Task: estimate the DFT (r2SCAN) result for SrCu5In (I-4m2).
Answer: energy above the hull (EAH) 137 meV atom⁻¹, cohesive energy per atom 3.41 eV/atom, density of states at the Fermi level 0.33 per eV per atom, bare electronic specific heat coefficient γ 5.39 mJ/(mol K²) and density ρ 7.54 g/cm^3

Task: estimate the DFT (r2SCAN) result for Y3RuAl3Sn2 (P-62m).
Answer: energy above the hull (EAH) 51 meV atom⁻¹, cohesive energy per atom 4.74 eV/atom, density of states at the Fermi level 0.29 per eV per atom, bare electronic specific heat coefficient γ 6.21 mJ/(mol K²), density ρ 5.77 g/cm^3 and formation energy with SOC -0.749 eV/atom

Task: estimate the DFT (r2SCAN) result for Y3NiAg (C2/m, No. 12).
Answer: energy above the hull (EAH) 64 meV atom⁻¹, cohesive energy per atom 4.20 eV/atom, density of states at the Fermi level 0.87 per eV per atom, bare electronic specific heat coefficient γ 10.30 mJ/(mol K²) and density ρ 5.81 g/cm^3

Q: What does DFT (r2SCAN) give for Sc2TaGe2 (P4/mbm, No. 127)?
A: The energy above the hull (EAH) is 101 meV atom⁻¹, the cohesive energy per atom is 5.43 eV/atom, the density of states at the Fermi level is 0.35 per eV per atom, the bare electronic specific heat coefficient γ is 4.05 mJ/(mol K²), the density ρ is 7.43 g/cm^3 and the formation energy with SOC is -0.675 eV/atom.

Task: estimate the r2SCAN+rVV10 result for Ca2RhGa (R3m, No. 160).
Answer: energy above the hull (EAH) 62 meV atom⁻¹, cohesive energy per atom 3.83 eV/atom, density of states at the Fermi level 0.65 per eV per atom, bare electronic specific heat coefficient γ 6.12 mJ/(mol K²) and density ρ 3.74 g/cm^3

Task: estimate the DFT (r2SCAN) result for Ru2PtGa3 (Cmmm).
Answer: energy above the hull (EAH) 0.0 meV atom⁻¹, cohesive energy per atom 4.96 eV/atom, density of states at the Fermi level 0.21 per eV per atom, bare electronic specific heat coefficient γ 2.94 mJ/(mol K²), density ρ 12.17 g/cm^3 and formation energy with SOC -0.485 eV/atom

Q: What does DFT (r2SCAN) give for Rh2SbAs (P21/m, No. 11)?
A: The energy above the hull (EAH) is 37 meV atom⁻¹, the cohesive energy per atom is 4.58 eV/atom, the density of states at the Fermi level is 0.46 per eV per atom, the bare electronic specific heat coefficient γ is 4.36 mJ/(mol K²), the density ρ is 9.73 g/cm^3 and the formation energy with SOC is -0.495 eV/atom.

Task: estimate the DFT (r2SCAN) result for Nb2WMn (Fm-3m, No. 225).
Answer: energy above the hull (EAH) 97 meV atom⁻¹, cohesive energy per atom 5.96 eV/atom, density of states at the Fermi level 0.61 per eV per atom, bare electronic specific heat coefficient γ 5.80 mJ/(mol K²), density ρ 10.94 g/cm^3 and formation energy with SOC 0.063 eV/atom